Calculated properties

WGe₂ (tungsten digermanide) [I4/mmm]
functional: r²SCAN with spin–orbit coupling
remark: The undoped crystal's own electrons and holes change the coefficient by 10 μV/K or more up to 10²¹ per cm³ at 300 K, up to 10²¹ at 600 K and up to 10²¹ at 900 K, and the second set's often at heavier doping and lower temperature too. Those values, of which some even have their sign reversed, hang on the overlap, and on giving electrons and holes the same relaxation time. HSE06 gives these bands no gap
undoped conductivity over relaxation time (a, 300 K): 130 ×10¹⁸ per Ω m s
undoped conductivity over relaxation time (a, 600 K): 150 ×10¹⁸ per Ω m s
undoped conductivity over relaxation time (a, 900 K): 160 ×10¹⁸ per Ω m s
undoped conductivity over relaxation time (c, 300 K): 220 ×10¹⁸ per Ω m s
undoped conductivity over relaxation time (c, 600 K): 250 ×10¹⁸ per Ω m s
undoped conductivity over relaxation time (c, 900 K): 280 ×10¹⁸ per Ω m s

LiBaGe₂ [Pnma]
functional: r²SCAN with spin–orbit coupling
remark: The undoped crystal's own electrons and holes change the coefficient by 10 μV/K or more up to 10²¹ per cm³ at 300 K, up to 10²¹ at 600 K and up to 10²¹ at 900 K, and the second set's often at heavier doping and lower temperature too. Those values hang on the overlap, and on giving electrons and holes the same relaxation time. r2SCAN can close a real gap. HSE06 gives these bands no gap
undoped conductivity over relaxation time (300 K): 170 ×10¹⁸ per Ω m s
undoped conductivity over relaxation time (600 K): 170 ×10¹⁸ per Ω m s
undoped conductivity over relaxation time (900 K): 170 ×10¹⁸ per Ω m s

Mg2SnSiAs4 [I-4]
functional: HSE06 with spin–orbit coupling
undoped conductivity over relaxation time (a, 900 K): 5.4e-05 ×10¹⁸ per Ω m s
undoped conductivity over relaxation time (c, 900 K): 4.7e-05 ×10¹⁸ per Ω m s

BaBi2O6 [Fddd]
functional: r²SCAN with spin–orbit coupling
undoped conductivity over relaxation time (900 K): 0.00037 ×10¹⁸ per Ω m s